Simulation summary

| formula | symmetry | case | theory | γ [mJ/(mol K²)] |
|---|---|---|---|---|
| (110) tetragonal Fe3GaAl2 surface | P4/mmm, #123 | 8.1 Å thick | PBEsol+DMFT | 92.34 |
| NbGeAs | P4/nmm | - | PBEsol+DMFT | 2.412 |
| Rh2AgSn4 | R-3m | (10-11) surface, 10.9 Å film | PBEsol+DMFT | 12.887 |
| tetragonal Ti3FeAl4 | P4/mmm, #123 | using the Mn3FeAl4 cell parameters | PBEsol+DMFT | 20.584 |
| tetragonal Sr2NiO3F | P4/nmm, #129 | - | PBEsol+DMFT | 46.746 |
| orthorhombic Ta12RhAuSb2 | Pmm2, #25 | - | PBEsol+DMFT | 30.16 |
| tetragonal Sc2NiIn | P4/mmm, #123 | - | PBEsol+DMFT | 5.712 |
| B2 nickel monoaluminide (NiAl) | - | - | PBEsol+DMFT | 1.992 |
| Ti3AlN2 | P63/mmc | - | PBEsol+DMFT | 10.392 |
| hexagonal TiIrGe | P-6m2, #187 | - | PBEsol+DMFT | 5.418 |
| cubic ZrTaV4 | F-43m, #216 | - | PBEsol+DMFT | 36.162 |
| tetragonal Y3Co2Pd | P4/mmm, #123 | - | PBEsol+DMFT | 26.820 |
| tetragonal ScFe2Ga4 | I4/mmm, #139 | - | PBEsol+DMFT | 101.15 |
| Hf3NbFe4 | P4/mmm | - | PBEsol+DMFT | 24.280 |
| trigonal Hf2VS5Te | P3m1, #156 | using the Hf2TaS5Te cell parameters | PBEsol+DMFT | 51.165 |
| trigonal Co4In3Sn2Sb | P3m1, #156 | - | PBEsol+DMFT | 30.18 |